PNF2 [Cmc21, #36], substitutional carbon impurity at the nitrogen site (C(N)) by r2SCAN+rVV10 with HSE06 band edges -> no. of unpaired e⁻ (charge +1) 0.00, no. of unpaired e⁻ (charge 0) 1, no. of unpaired e⁻ (charge -1) 0.00
ordered Ba0.75Sr0.25TiO3 [I4mm, #107], O 1s core electrons, reference: IrO2, in space group 136 by r²SCAN -> BE relative to the VBM 527.76 eV, core-level binding energy shift -2.24 eV, initial-state term of the binding energy shift ΔE_B -3.33 eV, final-state contribution to the CLS 1.10 eV